Computed values

compound; space group; method; result
HfZr2Au; P4mm, tetragonal; r2SCAN; resistivity times mean free path along worst axis 31.0 ×10⁻¹⁶ Ω m²
La7Pt5Ag; Cmcm, orthorhombic; r2SCAN; resistivity times mean free path along worst axis 39.9 ×10⁻¹⁶ Ω m²
Cr2Ni9Pd; P4/mmm, tetragonal; r2SCAN; "resistivity times mean free path along worst axis 20.8 ×10⁻¹⁶ Ω m²; spin polarisation of current 2 %"
Mo2Pd3; I4/mmm; r2SCAN; resistivity times mean free path along worst axis 10.2 ×10⁻¹⁶ Ω m²
Au8Al2Bi; C2/m, monoclinic; r2SCAN; resistivity times mean free path along worst axis 17.2 ×10⁻¹⁶ Ω m²
Y5Ga3; C2/m, monoclinic; r2SCAN; "resistivity times mean free path along worst axis 80.0 ×10⁻¹⁶ Ω m²; spin polarisation of current 2 %"
Ba2RhPtSn4; Amm2, orthorhombic; r2SCAN; resistivity times mean free path along worst axis 30.3 ×10⁻¹⁶ Ω m²
SrCoIn5; P4/mmm, tetragonal; r2SCAN; resistivity times mean free path along worst axis 27.9 ×10⁻¹⁶ Ω m²
Hf4GaP; P4/mcc; r2SCAN; resistivity times mean free path along worst axis 34.6 ×10⁻¹⁶ Ω m²
Fe4CoIr5; Pmmm, orthorhombic; r2SCAN; resistivity times mean free path along worst axis 18.8 ×10⁻¹⁶ Ω m²
TaNbCo; Fmmm, orthorhombic; r2SCAN; resistivity times mean free path along worst axis 15.2 ×10⁻¹⁶ Ω m²
NpSbTe; P4/nmm, tetragonal; r²SCAN+rVV10; resistivity times mean free path along worst axis 192 ×10⁻¹⁶ Ω m²